Simulation summary

LiO2Pr (space group #14), calculated at 300 K by r2SCAN meta-GGA => lattice thermal conductivity 2.9 W/(m K), isotopically pure lattice thermal conductivity 2.9 W/(m K), lattice thermal conductivity in 100 nm grains 2.2 W/(m K), lattice thermal diffusivity 1.1 mm²/s, isochoric heat capacity 2.63 MJ/(m³ K), heat capacity weighted anharmonic linewidth percent of frequency 6.5
MgPt3O6 (space group Cmmm), at 600 K by r2SCAN meta-GGA => lattice thermal conductivity (a) 13 W/(m K), lattice thermal conductivity (b) 9.7 W/(m K), lattice thermal conductivity (c) 16 W/(m K)
orthorhombic FeTe2, calculated at 600 K by r2SCAN meta-GGA => lattice thermal conductivity 9.0 W/(m K), isotopically pure lattice thermal conductivity 9.3 W/(m K), lattice thermal conductivity in 100 nm grains 6.1 W/(m K), lattice thermal diffusivity 4.7 mm²/s, isochoric heat capacity 1.92 MJ/(m³ K), heat capacity weighted anharmonic linewidth percent of frequency 1.0
MgScMoO4 (space group Imma), at 300 K by r2SCAN+U => lattice thermal conductivity (a) 31 W/(m K), lattice thermal conductivity (b) 30 W/(m K), lattice thermal conductivity (c) 32 W/(m K)
F6LiSb (space group #148), calculated at 300 K by r2SCAN meta-GGA => lattice thermal conductivity 1.8 W/(m K), isotopically pure lattice thermal conductivity 1.8 W/(m K), lattice thermal conductivity in 100 nm grains 1.6 W/(m K), lattice thermal diffusivity 0.70 mm²/s, isochoric heat capacity 2.62 MJ/(m³ K), heat capacity weighted anharmonic linewidth percent of frequency 6.7
AuO6Y3 (space group #2), calculated at 600 K by r2SCAN meta-GGA => lattice thermal conductivity 4.5 W/(m K), isotopically pure lattice thermal conductivity 4.5 W/(m K), lattice thermal conductivity in 100 nm grains 3.1 W/(m K), lattice thermal diffusivity 1.6 mm²/s, isochoric heat capacity 2.87 MJ/(m³ K), heat capacity weighted anharmonic linewidth percent of frequency 4.9
O2Te (space group #15), calculated at 300 K by r2SCAN+rVV10 => lattice thermal conductivity 6.3 W/(m K), isotopically pure lattice thermal conductivity 6.4 W/(m K), lattice thermal conductivity in 100 nm grains 4.4 W/(m K), lattice thermal diffusivity 3.0 mm²/s, isochoric heat capacity 2.07 MJ/(m³ K), heat capacity weighted anharmonic linewidth percent of frequency 1.9; vs observed: O2Te (paratellurite, P41212): thermal conductivity = 3 W/(m K) (single crystal)
Ti2Pt2GaSb (space group I-42d), at 300 K by r2SCAN meta-GGA => lattice thermal conductivity (a) 16 W/(m K), lattice thermal conductivity (b) 16 W/(m K), lattice thermal conductivity (c) 15 W/(m K)
ordered AgBSe1.5S0.5 (space group #5), calculated at 300 K by r2SCAN meta-GGA => lattice thermal conductivity 0.93 W/(m K), isotopically pure lattice thermal conductivity 0.96 W/(m K), lattice thermal conductivity in 100 nm grains 0.87 W/(m K), lattice thermal diffusivity 0.48 mm²/s, isochoric heat capacity 1.94 MJ/(m³ K), heat capacity weighted anharmonic linewidth percent of frequency 4.6
CuSScSe (space group #12), calculated at 300 K by r2SCAN meta-GGA => lattice thermal conductivity 3.2 W/(m K), isotopically pure lattice thermal conductivity 3.2 W/(m K), lattice thermal conductivity in 100 nm grains 1.9 W/(m K), lattice thermal diffusivity 1.6 mm²/s, isochoric heat capacity 1.96 MJ/(m³ K), heat capacity weighted anharmonic linewidth percent of frequency 3.2
CoS3Sb (space group #62), calculated at 300 K by r2SCAN meta-GGA => lattice thermal conductivity (a) 1.6 W/(m K), lattice thermal conductivity (b) 8.1 W/(m K), lattice thermal conductivity (c) 1.4 W/(m K)
CsNdS2 (space group #166), calculated at 300 K by r2SCAN+rVV10 => lattice thermal conductivity (a) 3.8 W/(m K), lattice thermal conductivity (b) 3.8 W/(m K), lattice thermal conductivity (c) 2.6 W/(m K)
K2Li2Se4U (space group #12), calculated at 300 K by r2SCAN+rVV10 => lattice thermal conductivity 2.1 W/(m K), isotopically pure lattice thermal conductivity 2.1 W/(m K), lattice thermal conductivity in 100 nm grains 1.6 W/(m K), lattice thermal diffusivity 1.4 mm²/s, isochoric heat capacity 1.49 MJ/(m³ K), heat capacity weighted anharmonic linewidth percent of frequency 1.6
AlCaO6ScSi (space group #5), calculated at 300 K by r2SCAN meta-GGA => lattice thermal conductivity 6.0 W/(m K), isotopically pure lattice thermal conductivity 6.0 W/(m K), lattice thermal conductivity in 100 nm grains 4.4 W/(m K), lattice thermal diffusivity 2.5 mm²/s, isochoric heat capacity 2.43 MJ/(m³ K), heat capacity weighted anharmonic linewidth percent of frequency 1.5
beta-YF3-type F3Gd, calculated at 300 K by r2SCAN meta-GGA => lattice thermal conductivity 4.1 W/(m K), isotopically pure lattice thermal conductivity 4.1 W/(m K), lattice thermal conductivity in 100 nm grains 3.1 W/(m K), lattice thermal diffusivity 1.4 mm²/s, isochoric heat capacity 2.87 MJ/(m³ K), heat capacity weighted anharmonic linewidth percent of frequency 2.8
Ba3CaO6Pd (space group #167), calculated at 600 K by r2SCAN meta-GGA => lattice thermal conductivity 2.7 W/(m K), isotopically pure lattice thermal conductivity 2.7 W/(m K), lattice thermal conductivity in 100 nm grains 2.2 W/(m K), lattice thermal diffusivity 1.1 mm²/s, isochoric heat capacity 2.46 MJ/(m³ K), heat capacity weighted anharmonic linewidth percent of frequency 3.5
CrInMnO4 (space group #74), calculated at 300 K by r2SCAN+U => lattice thermal conductivity (a) 23 W/(m K), lattice thermal conductivity (b) 22 W/(m K), lattice thermal conductivity (c) 21 W/(m K)
c-N4Zr3, calculated at 600 K by r2SCAN meta-GGA => lattice thermal conductivity 3.8 W/(m K), isotopically pure lattice thermal conductivity 4.2 W/(m K), lattice thermal conductivity in 100 nm grains 3.5 W/(m K), lattice thermal diffusivity 1.1 mm²/s, isochoric heat capacity 3.45 MJ/(m³ K), heat capacity weighted anharmonic linewidth percent of frequency 3.2
O3Pb2 (space group #14), calculated at 600 K by r2SCAN meta-GGA => lattice thermal conductivity (a) 1.1 W/(m K), lattice thermal conductivity (b) 1.3 W/(m K), lattice thermal conductivity (c) 1.3 W/(m K)
Mg2P2Zn (space group #156), calculated at 300 K by r2SCAN meta-GGA => lattice thermal conductivity (a) 2.3 W/(m K), lattice thermal conductivity (b) 2.3 W/(m K), lattice thermal conductivity (c) 1.4 W/(m K)
KAl(CO3)2 (space group R-3), at 300 K by r2SCAN meta-GGA => lattice thermal conductivity (a) 7.2 W/(m K), lattice thermal conductivity (b) 7.2 W/(m K), lattice thermal conductivity (c) 1.7 W/(m K)
CaCoO7P2 (space group #2), calculated at 600 K by r2SCAN+U => lattice thermal conductivity (a) 1.3 W/(m K), lattice thermal conductivity (b) 1.6 W/(m K), lattice thermal conductivity (c) 1.4 W/(m K)
CrO6Sc2V (space group #146), calculated at 300 K by r2SCAN+U => lattice thermal conductivity 14 W/(m K), isotopically pure lattice thermal conductivity 14 W/(m K), lattice thermal conductivity in 100 nm grains 9.2 W/(m K), lattice thermal diffusivity 4.9 mm²/s, isochoric heat capacity 2.90 MJ/(m³ K), heat capacity weighted anharmonic linewidth percent of frequency 1.3
ordered W0.5Mo0.5Se2 (space group #187), calculated at 600 K by r2SCAN+rVV10 => lattice thermal conductivity (a) 24 W/(m K), lattice thermal conductivity (b) 24 W/(m K), lattice thermal conductivity (c) 0.68 W/(m K)